First-principles data

Nb<sub>4</sub>AlC<sub>3</sub> MAX phase by DFT-r2SCAN -> conventional cell volume (16 atoms) 207.3 Å³
HfZrSe<sub>4</sub> (#7) by SevenNet-0 (machine-learned potential) -> unit-cell volume 283.5 Å³, number of formula units Z 2, volume per atom 23.62 Å³
Ta2VC2 (R-3m) by DFT-PBEsol -> unit cell volume (hexagonal axes) 175.2 Å³, number of atoms in the cell 15
RhAuCd<sub>2</sub>H<sub>2</sub> (#123) by DFT-r2SCAN -> volume of the conventional unit cell 78.36 Å³, number of atoms in the cell 6
InSi<sub>6</sub> (#146) by DFT-r2SCAN -> conventional cell volume (hexagonal axes, 147 atoms) 3375 Å³
Pb<sub>2</sub>MgI<sub>6</sub> (#162) by PET-OMAD-S+D3(BJ) (machine-learned potential) -> cell volume V (Z = 1) 324.7 Å³
ordered Fr<sub>2</sub>MgSe<sub>0.5</sub>S<sub>1.5</sub> (#8) by DFT-HSE06 -> unit cell volume 726.3 Å³, number of atoms in the cell 20
BaCaSn3O8 (Cm) by r²SCAN+rVV10 -> unit-cell volume 386.2 Å³, number of formula units Z 2
RbRa4F10 (I4/mmm) by DFT-r2SCAN -> unit cell volume 657.6 Å³, number of atoms in the cell 30, volume per atom 21.92 Å³
ordered Cd<sub>0.5</sub>Zn<sub>0.5</sub>Te (#156) by DFT (LDA) -> unit cell volume 121.4 Å³, number of atoms in the cell 4
CaLaSi<sub>2</sub> (#38) by DFT-r2SCAN -> conventional cell volume 197.7 Å³, number of formula units Z 2
NaSrPd<sub>4</sub> (#216) by DFT-r2SCAN -> unit cell volume 455.8 Å³, number of atoms in the cell 24